First-principles data

Br₂CdH₆N₂ (C2/m) was studied in r2SCAN+rVV10, where its energy above the ground-state hull equals 0.0 meV atom⁻¹, its cohesive energy of the solid equals 3.17 eV/atom and its theoretical density equals 3.48 g/cc. AsO₇Y₃ (Cmcm) was studied in r²SCAN, where its computed direct band gap equals 3.75 eV. Within r2SCAN+U, CuO₁₂Sr₄W₂Zn (P4/m) is found to have a magnitude of the spin contribution to the copper magnetic moment in the presence of SOC of 0.75 μB. Sr6P2NCl3 (C2/m) was studied in r2SCAN+rVV10, where its electron effective mass at 2° from [101̄] equals 0.49 m_e, its electron effective mass at 3° from [101] equals 0.56 m_e and its electron effective mass along [010] equals 0.62 m_e. Within HSE06, a sheet of TaWS3Te (remark: doubtful) is found to have an E_vac − EF of 5.8 eV. Within r2SCAN with HSE06 band edges, Al vacancy in defect chalcopyrite HgAl2Se4 (I-4) (site 2b at 0 0 0.5, in the growth that favours it most) (remark: further charges may be stable) is found to have a formation energy (charge +3, Fermi level at VBM) of -0.20 eV, a formation energy (charge +2, Fermi level at VBM) of 0.42 eV, a formation energy (charge +1, Fermi level at VBM) of 1.33 eV, a formation energy (charge 0, Fermi level at VBM) of 2.58 eV, a formation energy (charge -1, Fermi level at VBM) of 3.69 eV and a formation energy (charge -2, Fermi level at VBM) of 5.04 eV. Within r²SCAN, the 121Sb Mössbauer spectrum of Ga₂Pt₈Sb (C2/m) is found to have a Sb isomer shift relative to InSb of 1.18 mm/s, a quadrupole coupling eQV_zz at the Sb site of -8.41 mm/s, a principal component of the electric field gradient at the antimony site of 19.2 ×10²¹ V/m² and an EFG asymmetry parameter η at the Sb site of 0.84. Hole carriers in O₄SbTa (Pnna) was studied in r2SCAN with spin–orbit coupling, where its (PF/τ)_max (300 K) equals 14 ×10¹⁰ W/(m K² s), its (PF/τ)_max (600 K) equals 29 ×10¹⁰ W/(m K² s) and its (PF/τ)_max (900 K) equals 38 ×10¹⁰ W/(m K² s).